Calculated properties

SrScSi4N7 (P63mc, No. 186) by r²SCAN → phonon cutoff frequency 1064 1/cm, highest zone-centre LO frequency 1064 1/cm, phonon band centre 523 1/cm, Debye temperature Θ_D based on the mean phonon frequency ⟨ω⟩ 1003 K, largest phonon band gap 33 1/cm, ZPVE 97.3 meV per atom